Task: estimate the r²SCAN result for RhAsS in Pca2_1.
Answer: cell volume V (12 atoms) 196.0 Å³

Task: estimate the PET-MAD-S 1.6+D3(BJ) (machine-learned potential) result for Y2H2FBr3 in P3m1.
Answer: conventional cell volume (8 atoms) 153.2 Å³

Q: What does vdW-DF-cx give for Bi3TeS2 in P-3m1?
A: The unit cell volume is 349.3 Å³, the number of atoms in the cell is 12 and the volume per atom is 29.11 Å³.

Task: estimate the r²SCAN result for Mn5LuSb6 in R-3.
Answer: unit-cell volume (hexagonal axes) 840.2 Å³ and number of atoms in the cell 36

Q: What does PBEsol+D3(BJ) give for Au2RbCs3P2 in Pm?
A: The unit cell volume is 236.1 Å³ and the number of formula units Z is 1.

Q: What does Tersoff (force field) give for Ge-IV?
A: The conventional cell volume (16 atoms) is 335.7 Å³.

Q: What does PBEsol give for HgBa2O2Br2 in C2/m?
A: The unit cell volume is 358.0 Å³ and the number of atoms in the cell is 14.

Q: What does r2SCAN+rVV10 give for Ce2OBr in I-4m2?
A: The conventional cell volume is 195.0 Å³ and the number of atoms in the cell is 8.

Task: estimate the GFN1-xTB (tight binding) result for Ga4SbAs2P in P-42m.
Answer: conventional cell volume 198.4 Å³, number of atoms in the cell 8 and volume per atom 24.80 Å³

Q: What does r²SCAN give for WTa6 in C2/m?
A: The volume of the conventional unit cell is 247.9 Å³, the number of formula units Z is 2 and the volume per atom is 17.71 Å³.

Q: What does PBEsol give for Ni4HfAs2 in P4_2/mnm?
A: The volume of the unit cell (14 atoms) is 180.1 Å³.

Q: What does optB88-vdW give for GeBi3SbS7 in P3m1?
A: The volume of the conventional unit cell is 302.4 Å³ and the number of formula units Z is 1.

Q: What does PBEsol give for Pd2SrAs2 in I4/mmm?
A: The unit cell volume is 193.8 Å³ and the number of formula units Z is 2.

Q: What does HSE06 give for Mo4Cr2O9 in P-3c1?
A: The unit-cell volume (Z = 2) is 316.5 Å³.

Q: What does HSE06 give for WCuGdKO6 in P2_1?
A: The cell volume is 266.4 Å³ and the number of atoms in the cell is 20.

Q: What does r²SCAN give for Zr3Mg4 in I4/mmm?
A: The unit cell volume (14 atoms) is 315.8 Å³ and the volume per atom is 22.56 Å³.

Task: estimate the r2SCAN+SOC result for SrCaZnN2 in I4mm.
Answer: conventional cell volume 175.7 Å³, number of atoms in the cell 10 and volume per atom 17.57 Å³

Task: estimate the r²SCAN result for V2HfLi2O5 in C2/c.
Answer: unit-cell volume 382.8 Å³ and number of formula units Z 4

Q: What does vdW-DF-cx give for Sm2O3 in C2/m?
A: The unit cell volume (Z = 6) is 443.1 Å³.

Task: estimate the r²SCAN result for Cd3LuY2 in P-3m1.
Answer: unit cell volume 153.0 Å³ and number of atoms in the cell 6

Task: estimate the PET-OMat-S (machine-learned potential) result for Pt2CoFe3 in P3m1.
Answer: unit cell volume (Z = 1) 76.22 Å³

Q: What does r²SCAN give for Ag2Al2S2TeSe in P1?
A: The unit cell volume (8 atoms) is 193.6 Å³.

Task: estimate the r²SCAN result for ScZrAu in Cmcm.
Answer: cell volume (Z = 4) 250.3 Å³

Task: estimate the PBE result for W2Ta3Ge3B in P6_3/mcm.
Answer: volume of the conventional unit cell (18 atoms) 269.1 Å³

Task: estimate the r²SCAN result for Cr8Zn2CuGdS16 in R3m.
Answer: volume of the unit cell (hexagonal axes, 84 atoms) 1551 Å³

Task: estimate the EAM (force field) result for Ag6PdMg in Fmmm.
Answer: cell volume (Z = 4) 552.4 Å³

Q: What does PBEsol give for Zn2Ag10AsP in I4/mmm?
A: The conventional cell volume is 481.7 Å³, the number of atoms in the cell is 28 and the volume per atom is 17.21 Å³.

Task: estimate the PBE+D3(BJ) result for Sn3S4Se2 in P-3m1.
Answer: cell volume V 211.6 Å³ and number of formula units Z 1

Task: estimate the PET-OMat-S (machine-learned potential) result for Mn2NbSc in P4/mmm.
Answer: unit cell volume (Z = 1) 61.32 Å³

Q: What does HSE06 give for RhV3Sc2 in R-3m?
A: The conventional cell volume (hexagonal axes) is 291.6 Å³ and the number of atoms in the cell is 18.

Task: estimate the r2SCAN+rVV10 result for CsAu in Fm-3m.
Answer: cell volume V 362.9 Å³ and number of formula units Z 4

Task: estimate the HSEsol result for RuScBa2O6 in Fm-3m (remark: not the ground state).
Answer: unit-cell volume 520.0 Å³ and number of atoms in the cell 40